Computed values

CoHf4Zr (P4/mmm) | r2SCAN | cell volume V (6 atoms) 120.3 Å³
Fe2NiPd2Pt3 (Pmmm) | r2SCAN | volume of the conventional unit cell 112.2 Å³ | number of formula units Z 1
Hf5NbRh4 (P4/mmm) | r2SCAN | unit-cell volume 177.0 Å³ | number of atoms in the cell 10
Ga5La2Ni3 (Ibam) | r2SCAN | unit cell volume (Z = 4) 712.4 Å³